Calculated properties

r2SCAN shifted to the HSE06 gap predicts that BaP2S8Te [#148] has a theoretical E_onset − E_g of 0.08 eV, a direct absorption edge (α = 10 μm⁻¹) of 2.00 eV, a direct absorption coefficient at 589 nm of 22 per μm and a photovoltaic efficiency limit of a 0.5 μm film from direct optical transitions of 22.2 %.
DFT-r2SCAN gives MnPd6Al5 [Cmmm] a mean atoms-in-molecules (AIM) basin volume for Mn of 11.0 Å³, a mean atoms-in-molecules (AIM) basin volume for Pd of 21.2 Å³ and a mean atoms-in-molecules (AIM) basin volume for Al of 6.8 Å³.
DFT-r2SCAN gives Cs2NaAl3F12 [R-3m] a main Raman peak position of 533 1/cm, a strongest Raman peak area as % of total spectral area of 60, a scattering efficiency of the strongest Raman line of 7.1 ×10⁻⁹ per cm per sr, a sum of the scattering efficiencies of all Raman lines of 12 ×10⁻⁹ per cm per sr and an average high-frequency dielectric constant ε_∞ of 2.02.
DFT-r2SCAN gives O6Sc2W [#136] an electron band mass of 2.40 m_e.
PET-OMat-S (machine-learned potential) predicts that Tl4InP3S3 [Pmm2] has a polycrystalline shear wave velocity of 1.525 km s⁻¹ and a θ_D from the mean sound velocity of 164.1 K.
r2SCAN+rVV10 gives a film of Sr(0001) on Cs2HgO2(101), lattice match 3 (remark: this method failed a lab check: work of separation) a work of interfacial separation of 1.27 J/m2.
DFT-r2SCAN gives Rh3IrAl4 [Pmmm] (remark: metallic, and in good metals electrons carry most of the heat) a bulk-to-shear modulus ratio of 1.95, a speed of longitudinal sound waves of 6.29 km s⁻¹, a transverse acoustic velocity of 3.47 km s⁻¹, a mean sound speed of 3.87 km s⁻¹, a Debye characteristic temperature of 487 K and a theoretical minimum κ_L of 1.3 W/(m·K).
SevenNet-0 (machine-learned potential) gives TiGaSi [Cmcm] a lowest ω_opt(Γ) (< 0 if imaginary) of 66.81 1/cm.